Computed values

compound & symmetry & method & result \\
\hline
Ag3TaS4 & Pmn21, orthorhombic & r²SCAN & square root of the a-axis mean-square displacement of Ag at 298 K 0.240 Å; rms displacement of Ag along the b axis at 298 K 0.226 Å; rms vibrational amplitude of silver in the c direction at 298 K 0.194 Å; square root of the a-axis mean-square displacement of Ta at 298 K 0.125 Å; rms displacement of Ta along the b axis at 298 K 0.121 Å; rms vibrational amplitude of tantalum in the c direction at 298 K 0.121 Å \\
WMnRh2 & P4/mmm, tetragonal & r2SCAN+SOC & orbital magnetic moment of rhodium with spins along c -0.013 μB; mL(Rh) with spins along the a direction -0.006 μB \\